With DD-RSH-CAM, we obtain for a nitrogen vacancy defect (Vac_N) in C11H13ClN2O2 in P2_1 a (+1/0) defect level above the top of the valence band of 0.15 eV, a (+1/0) defect level below the bottom of the conduction band of 5.67 eV, a (0/-1) defect level above the top of the valence band of 4.17 eV and a (0/-1) defect level below the bottom of the conduction band of 1.65 eV.
With r2SCAN + SOC, we obtain for FePt3Cu in C2/c a spin magnetization μ₀M of 0.67 T.
With DFT-r2SCAN, we obtain for C4Nb2ScTa in P2/m an ε″ (interband, 3 eV) of 12 and an ε″ (interband, 5 eV) of 12.
With r2SCAN+U shifted to the HSE06 gap, we obtain for Mn2O14P4Si in C2/c an energy at which direct absorption first reaches 1 per micrometre of 6.59 eV, a theoretical energy difference ΔE (absorption onset minus band gap) of 1.13 eV, an energy at which direct absorption first reaches 10 per micrometre of 8.25 eV, a linear absorption coefficient (direct transitions, 589 nm) of 0.00 per μm and an ideal solar cell efficiency for a 0.5 μm thick absorber with direct absorption only of 0.0 %.
With DFT-HSE06, we obtain for a free-standing 2D crystal of InSbSe5Sn2 in Cmc2_1 (1-layer-thick film) a surface IP of 5.29 eV.
Calculations on AlCu in C2/m with DFT-r2SCAN yield a mean Bader atomic volume of copper of 16.6 Å3 and a mean Bader atomic volume of aluminum of 9.6 Å3.
Calculations on W2Co2NiRh in C2 (+1.6% biaxial strain in the (001) plane) with optB88-vdW yield a density of electronic states g(E) within roughly 0.2 eV on either side of the Fermi level of 1.034 states/eV per atom.
Calculations on Ga5MgO8 in F-43m with DFT-r2SCAN yield a ħω_p (intraband, unscreened) of 2.84 eV, a lowest plasmon frequency of 1.16 eV, an interband absorption onset energy of 1.28 eV, an extent of the optically clear region above the plasmon energy of 0.12 eV, a plasmonic FOM (−Re ε/Im ε) at 633 nm of 0.00 and a solar absorptance of an opaque sample of 73 %.